1. tetragonal RbCO [I4/mmm]: mTASK onset energy of strong light absorption (abs. coeff. 10/μm) 6.949 eV, reflectivity R(λ = 589 nm) 5.130 %, 589 nm refractive index 1.586, optical extinction coefficient at a wavelength of 589 nm 0.000, 193 nm refractive index 1.950, optical extinction coefficient at a wavelength of 193 nm 0.022
2. cubic PbTiO3 [Pm-3m]: HSE06 onset energy of strong light absorption (abs. coeff. 10/μm) 3.822 eV, reflectivity R(λ = 589 nm) 21.52 %, 589 nm refractive index 2.731, optical extinction coefficient at a wavelength of 589 nm 0.000, 193 nm refractive index 2.654, optical extinction coefficient at a wavelength of 193 nm 1.629 [measured: PbTiO3 (P4mm): refractive index = 2.668 (ceramic, at 633 nm)]
3. Ca3MgZn2N2P2 [Pm]: PBEsol onset energy of strong light absorption (abs. coeff. 10/μm) 2.136 eV, reflectivity R(λ = 589 nm) 36.55 %, 589 nm refractive index 4.011, optical extinction coefficient at a wavelength of 589 nm 0.420, 193 nm refractive index 1.541, optical extinction coefficient at a wavelength of 193 nm 1.891
4. triclinic Bi4O7 [P-1]: PBEsol onset energy of strong light absorption (abs. coeff. 10/μm) 1.855 eV, reflectivity R(λ = 589 nm) 25.86 %, 589 nm refractive index 2.872, optical extinction coefficient at a wavelength of 589 nm 0.709, 193 nm refractive index 2.180, optical extinction coefficient at a wavelength of 193 nm 1.786
5. hexagonal AuNaF2 [P63/mmc]: TASK onset energy of strong light absorption (abs. coeff. 10/μm) 2.723 eV, reflectivity R(λ = 589 nm) 12.60 %, 589 nm refractive index 2.099, optical extinction coefficient at a wavelength of 589 nm 0.045, 193 nm refractive index 1.546, optical extinction coefficient at a wavelength of 193 nm 0.513
6. Zn5OTe4 [I-4]: evGW0@r²SCAN onset energy of strong light absorption (abs. coeff. 10/μm) 2.730 eV, reflectivity R(λ = 589 nm) 25.79 %, 589 nm refractive index 3.054, optical extinction coefficient at a wavelength of 589 nm 0.162, 193 nm refractive index 2.005, optical extinction coefficient at a wavelength of 193 nm 2.330
7. orthorhombic Zn8SeTe7 [Pmm2], +1.2% shear strain between [100] and [001]: HSE06 onset energy of strong light absorption (abs. coeff. 10/μm) 3.229 eV, reflectivity R(λ = 589 nm) 24.41 %, 589 nm refractive index 2.953, 193 nm refractive index 1.646
8. orthorhombic MgSnO3 (magnesium metastannate) [Cmcm]: GW (G0W0 from r²SCAN) onset energy of strong light absorption (abs. coeff. 10/μm) 5.398 eV, reflectivity R(λ = 589 nm) 9.053 %, 589 nm refractive index 1.861, optical extinction coefficient at a wavelength of 589 nm 0.000, 193 nm refractive index 2.107, optical extinction coefficient at a wavelength of 193 nm 0.279